Fe2WGa in Fm-3m by DFT-r2SCAN → unit-cell volume 205.8 Å³, number of formula units Z 4, volume per atom 12.86 Å³
tetragonal Cd4HgS5 in #119 by DFT-HSE06 → unit-cell volume (20 atoms) 511.7 Å³, volume per atom 25.58 Å³
monoclinic Ga2Al4N3As3 in #8 by DFT-PBEsol → unit-cell volume 385.3 Å³, number of formula units Z 2
rhombohedral aluminum selenide in #167 by DFT-r2SCAN → unit-cell volume (hexagonal axes) 616.2 Å³, number of formula units Z 6, volume per atom 20.54 Å³
PdAuSe4 in P2/m by DFT-r2SCAN → unit-cell volume (Z = 1) 135.9 Å³
Y3Si6N11 in P4bm by DFT-PBEsol → unit-cell volume 473.9 Å³, number of formula units Z 2
V4GeC2 in R-3m by DFT-r2SCAN → unit-cell volume (hexagonal axes) 240.7 Å³, number of atoms in the cell 21
LiCa2SbO in P4/mmm by PBEsol+D3 → unit-cell volume (Z = 1) 95.18 Å³